PBEsol run on La2Sr2S3OCl2 in Pm finished: unit cell volume = 358.1 Å³, number of atoms in the cell = 10, volume per atom = 35.81 Å³
rVV10 run on CdSnO2 in P4/nmm finished: unit cell volume (Z = 2) = 136.9 Å³, volume per atom = 17.11 Å³